Formula; Symmetry; Functional; Result
tetragonal Pr₂ZnSi (praseodymium zinc silicide); #123; DFT-PBEsol; "volume of the conventional unit cell (4 atoms) 88.44 Å³; volume per atom 22.11 Å³"
C6H14N2O10; P-1; HSE06+D3(BJ); "volume of the conventional unit cell 270.6 Å³; number of formula units Z 1"